DFT results

At the DFT-LDA level, BaPbZr2O6 (#123) shows a volume of the conventional unit cell of 141.7 Å³ and a number of formula units Z of 1.

At the r²SCAN level, Cu2HgGeS3Se (#8) shows a volume of the conventional unit cell (Z = 2) of 330.9 Å³.

At the r2SCAN+D3(BJ) level, LaHCl2 (#160) shows a volume of the conventional unit cell (hexagonal axes) of 272.7 Å³, a number of formula units Z of 3 and a volume per atom of 22.73 Å³.

At the r²SCAN level, NbAu3 (#129) shows a unit cell volume (8 atoms) of 142.2 Å³.

According to r²SCAN, Sr3Al2Ge4 (#12) has a unit cell volume of 456.1 Å³ and a number of formula units Z of 2.

According to r²SCAN, Y6Sb3Te2Se (#12) has a unit cell volume of 688.5 Å³ and a number of formula units Z of 2.

At the SevenNet-0 (machine-learned potential) level, MgHg5S3Se3 (#156) shows a conventional cell volume (Z = 1) of 339.0 Å³.

According to GGA-PBEsol, HfTiAg10 (#139) has a conventional cell volume of 406.4 Å³ and a number of formula units Z of 2.

At the r²SCAN level, Ca6Co6IBr2 (#187) shows a volume of the conventional unit cell of 342.9 Å³, a number of atoms in the cell of 15 and a volume per atom of 22.86 Å³.

At the r²SCAN level, NaAlH3 (#44) shows a unit cell volume (20 atoms) of 287.6 Å³.

According to r²SCAN, Li2AuO2 (C2/m) has a unit cell volume (Z = 4) of 227.6 Å³ and a volume per atom of 11.38 Å³.

At the r²SCAN level, Lu5Y6CuO18 (#8) shows a volume of the conventional unit cell of 842.4 Å³ and a number of atoms in the cell of 60.

At the r2SCAN+rVV10 level, K3Ga2Sb2 (Immm) shows a conventional cell volume (14 atoms) of 470.0 Å³.

According to r²SCAN, Ca2Pd2Ga (#15) has a cell volume (Z = 4) of 426.6 Å³.

At the r²SCAN level, In2P2S2Te3Se3 (#1) shows a unit cell volume (12 atoms) of 372.6 Å³.

At the GGA-PBEsol level, LaIr5 (#191) shows a unit-cell volume (Z = 1) of 104.9 Å³.

According to PET-MAD-S 1.6 (machine-learned potential), In6AlSb7 (#119) has a cell volume V (Z = 2) of 955.6 Å³.

According to r²SCAN, Rb4Pb2Ti3O7 (#2) has a conventional cell volume of 1512 Å³ and a number of formula units Z of 4.

At the GGA-PBEsol level, NaLi2BrI2 (#139) shows a unit cell volume (Z = 2) of 311.3 Å³.

At the r2SCAN+rVV10 level, Rb2PdI5 (#65) shows a unit cell volume (Z = 2) of 665.0 Å³.

At the r²SCAN level, BaMg2Si2 (#139) shows a unit-cell volume (Z = 2) of 238.5 Å³.

According to r²SCAN, BaMgAsH (Pmn21) has a cell volume of 178.6 Å³ and a number of atoms in the cell of 8.

According to r²SCAN, LiCaGaF6 (P-31c) has a unit cell volume (18 atoms) of 217.1 Å³ and a volume per atom of 12.06 Å³.

At the GGA-PBEsol level, Y3CuGa2Al3 (P-62m) shows a unit cell volume (Z = 1) of 173.6 Å³.

According to r²SCAN, NaAu3Ge (#205) has a unit-cell volume (Z = 8) of 751.2 Å³.

According to r2SCAN+D4, hcp Mg has a unit cell volume of 44.94 Å³ and a number of atoms in the cell of 2.

According to r²SCAN, Zr2FePt (#51) has a cell volume of 147.8 Å³ and a number of atoms in the cell of 8.

According to RPBE, CrS (C2/c) has a cell volume V (Z = 4) of 129.0 Å³ and a volume per atom of 16.13 Å³.

At the r²SCAN level, CsOs12Si10As2 (#123) shows a unit cell volume of 378.5 Å³ and a number of formula units Z of 1.

According to vdW-DF3-opt1, Be2SnPbSb4 (#82) has a cell volume of 448.5 Å³ and a number of formula units Z of 2.

At the r²SCAN level, Ba5V3O12F apatite shows a unit cell volume of 744.2 Å³ and a number of atoms in the cell of 42.

At the r2SCAN+D3(BJ)-ATM level, HfSSe (#156) shows a cell volume of 71.98 Å³ and a number of formula units Z of 1.